## HfRh5Zn2 (I4/mmm)
r2SCAN results
remark: metallic, and in good metals electrons carry most of the heat
B/G: 2.20
longitudinal sound velocity: 5.35 km/s
transverse speed of sound: 2.85 km/s
average speed of sound: 3.18 km/s
TD: 391 K
minimum lattice thermal conductivity: 1.0 W m⁻¹ K⁻¹

## black phosphorus (Cmce)
HSE06 results
calculated E_gap: 0.40 eV
experiment: band gap 0.34 eV (black, 298 K, thermal gap)

## HfGe2O6 (C2/c)
r2SCAN results
Hf-projected mean phonon frequency: 164 cm⁻¹
Ge-projected mean phonon frequency: 305 cm⁻¹
O-projected mean phonon frequency: 478 cm⁻¹

## hexagonal SrAg5(0001)/tetragonal Cu2CdGeSe4(103) stack
r2SCAN+rVV10 with HSE06 band edges results
remark: this method failed a lab check: a barrier's change between two metals on one substrate
Schottky barrier to the conduction band: 0.24 eV
Schottky barrier to the valence band: 0.58 eV

## silver antimony selenide (Cm)
r2SCAN+rVV10 results
DOS at the Fermi level (SOC included): 0.02 per eV per atom

## ScInTeS5 (P1)
MACE-MPA-0 (machine-learned potential) results
wavenumber of the lowest-lying optical phonon at the Brillouin zone centre (negative if imaginary): 43.71 cm⁻¹

## La3SiO2N3 (Fmm2)
r2SCAN shifted to the HSE06 gap results
n(0): 2.42
ε_inf: 5.87
589 nm refractive index: 2.53
static electronic birefringence: 0.030
birefringence at a wavelength of 589 nm: 0.031
direct-transition absorption onset at α = 1 × 10⁴ cm⁻¹: 3.16 eV

## MnPd4Ag3 (I4/mmm)
r2SCAN results
net magnetization: 0.59 μB per atom

## TiSn9O20 (C2/m), Ti interstitial
r2SCAN with HSE06 band edges results
remark: further charges may be stable
(+3/+4) thermodynamic transition level above the valence band edge: 2.36 eV

## Tutton's salt Tl2Fe(SO4)2·6H2O
r2SCAN+U results
density-of-states mass of conduction electrons: 0.86 m_e
300 K effective density of conduction-band states NC: 2e+19 per cm³
energy distance to the next-lowest conduction band with the same spin orientation: 0.07 eV
separation between the spin-up and spin-down conduction band minima: 0.02 eV
mdh*: 21 m_e
effective density of states in the valence band at 300 K: 2.5e+21 per cm³

## FeMnAl2 (P4/mmm)
SevenNet-0 (machine-learned potential) results
wavenumber of the lowest-lying optical phonon at the Brillouin zone centre (negative if imaginary): 143.3 cm⁻¹

## U2Ti (P6/mmm)
r2SCAN results
formation energy: -0.10 eV/atom

## In4Ga2P3As3 (Pmm2)
HSE06 results
volume per atom: 25.2 Å³ per atom

## Sn3As2Te2S4 (R-3m)
r2SCAN+rVV10 results
calculated E_gap: 0.13 eV

## ScPdGa (Pnma)
r2SCAN results
plasma frequency: 4.7 eV
root-mean-square Fermi velocity: 0.56 ×10⁶ m/s
Fermi-level density of states g(EF) summed over spin: 0.45 per eV per atom
electron–phonon coupling constant λ: 0.63
electron–phonon transport coupling constant λtr: 0.75
phonon energy at which the cumulative transport electron-phonon coupling reaches half its total: 6.6 meV

## Ba3ZrRu2O9 (P63/mmc)
r2SCAN results
average ruthenium spin moment with its induced spin polarisation included: 1 μ_B

## Ta4NbRu5 (P4/mmm)
r2SCAN results
total ms (with SOC): 0.40 μB per formula unit

## GeSiC2 (P-6m2), at 3 GPa
rev-vdW-DF2 results
remark: without LO-TO splitting
highest Γ-point phonon frequency: 931 cm⁻¹

## Nb6MoCo (I4/mmm)
r2SCAN results
local magnetic moment on Mo: 0.07 μ_B
local magnetic moment on Co: 1.51 μ_B

## Ti6Ga2O (Fm-3m)
Boltzmann equation in r2SCAN results
coherence fraction κC/(κP + κC) at 300 K from r2SCAN BTE calculations: 2.84 %
anisotropy factor κ_lat(max)/κ_lat(min) at T = 300 K from the BTE with the r2SCAN meta-GGA: 1.00
smallest eigenvalue of the κL tensor at 300 K (r2SCAN-BTE): 12.89 W m⁻¹ K⁻¹
r2SCAN average phonon linewidth-to-frequency ratio at 300 K: 0.8 %
average lattice thermal conductivity at 300 K (r2SCAN): 12.89 W m⁻¹ K⁻¹

## Tl2Cr2GeS6 (C2/m)
r2SCAN results
energy separation to the next valence band of the same spin: 0.29 eV

## PtSiSb (P21/c)
r2SCAN results
formation energy: -0.51 eV/atom

## FePbGe (Ima2)
PBEsol results
volume per atom: 17.4 Å³ per atom

## Li3NdSb2 (P-3m1)
r2SCAN results
mean Bader atomic volume of lithium: 3.9 Å³
mean Bader atomic volume of neodymium: 22.4 Å³
mean Bader atomic volume of antimony: 50.1 Å³